Simulation summary

According to GGA-PBEsol, AgNaBr6 (No. 148) has an enthalpy of formation of -0.42 eV atom⁻¹.